| Formula | Symmetry | Functional | Result |
|---|---|---|---|
| Y4As2Se3 | C2/m, monoclinic | r²SCAN | unit cell volume 488.5 Å³; number of atoms in the cell 18 |
| Eu2(OH)F3 | Pmn21, orthorhombic | r²SCAN | unit-cell volume 182.3 Å³; number of atoms in the cell 14; volume per atom 13.02 Å³ |
| Ce2ONTe | I-4m2, tetragonal | r²SCAN | unit cell volume 208.7 Å³; number of formula units Z 2 |
| TaMo3 | P4/mmm | MACE-MPA-0 (machine-learned potential) | unit cell volume 65.20 Å³; number of atoms in the cell 4; volume per atom 16.30 Å³ |
| GaGe8As | Imm2, orthorhombic | r²SCAN | volume of the conventional unit cell 457.8 Å³; number of atoms in the cell 20; volume per atom 22.89 Å³ |
| wurtzite MgS | - | r²SCAN | volume of the unit cell (4 atoms) 90.85 Å³ |
| BeF2 | I-42d, tetragonal | SevenNet-l3i5 (machine-learned potential) | unit cell volume (Z = 4) 162.9 Å³; volume per atom 13.57 Å³ |
| AgGaP2Se5S | P1, triclinic | rVV10 | unit cell volume (10 atoms) 241.2 Å³ |
| ZrTi2Se6 | P-3m1, trigonal | r2SCAN+D3(BJ) | cell volume 207.3 Å³; number of atoms in the cell 9; volume per atom 23.03 Å³ |
| ordered K0.5Na0.5VMoO6 | P1, triclinic | r2SCAN+rVV10 | unit cell volume (18 atoms) 229.1 Å³ |
| rock-salt ZnO | Fm-3m | LDA | unit cell volume 75.04 Å³; number of formula units Z 4 |
| MgNi4Ag4 | I4/mmm, tetragonal | SevenNet-l3i5 (machine-learned potential) | cell volume V (Z = 2) 269.9 Å³ |
| CrAl3 | I4/mmm, tetragonal | HSE06 | volume of the unit cell (8 atoms) 121.8 Å³ |
| hexagonal La2O3 | P-3m1 | r²SCAN | cell volume V 82.15 Å³; number of formula units Z 1 |
| Ta7NbN6 | C2/m, monoclinic | HSEsol | cell volume 320.7 Å³; number of formula units Z 2 |
| B20 CoSi | - | PBEsol | volume of the unit cell 84.43 Å³; number of atoms in the cell 8; volume per atom 10.55 Å³ |
| BaSc4Ga5 | P4/mmm, tetragonal | r²SCAN | unit cell volume 210.2 Å³; number of formula units Z 1 |
| CdSn3Ta2O9 | Cm, monoclinic | r²SCAN | unit cell volume 461.7 Å³; number of atoms in the cell 30 |
| Al4N2PAs | Pm, monoclinic | r²SCAN | cell volume V (8 atoms) 123.6 Å³ |
| V2MoO8 | P21/m, monoclinic | r2SCAN+rVV10 | cell volume V 819.7 Å³; number of atoms in the cell 66 |
| HfTaC | P3m1, trigonal | r²SCAN | cell volume (Z = 1) 44.73 Å³ |
| CaLaFeSbO6 | P1, triclinic | r2SCAN+U | cell volume V 253.2 Å³; number of atoms in the cell 20 |
| Ga2Al3As5 | I-4m2, tetragonal | PBEsol | unit-cell volume 455.6 Å³; number of formula units Z 2; volume per atom 22.78 Å³ |
| MgCdPN3 | Cc, monoclinic | HSEsol | unit cell volume (24 atoms) 275.0 Å³ |
| RuO2 | P42/mnm | optB88-vdW | unit cell volume 63.66 Å³; number of atoms in the cell 6 |
| In4AlN4As | Imm2, orthorhombic | SevenNet-l3i5 (machine-learned potential) | unit-cell volume (20 atoms) 340.5 Å³ |
| Ag3Zn | Pm-3m, cubic | PBEsol | unit cell volume (Z = 1) 63.96 Å³ |
| CoTe2 | P-3m1, trigonal | MACE-MPA-0 (machine-learned potential) | cell volume V (Z = 1) 70.24 Å³ |
| VSb3N5 | Cm | r²SCAN | cell volume (18 atoms) 281.2 Å³ |
| SiSn | P-3m1, trigonal | GFN1-xTB (tight binding) | unit cell volume 219.5 Å³; number of formula units Z 4 |
| Si2Se3S | Cm, monoclinic | r2SCAN+rVV10 | cell volume 326.4 Å³; number of formula units Z 2 |
| BaSrF2 | R-3m, rhombohedral | r²SCAN | cell volume V (hexagonal axes) 340.8 Å³; number of formula units Z 3 |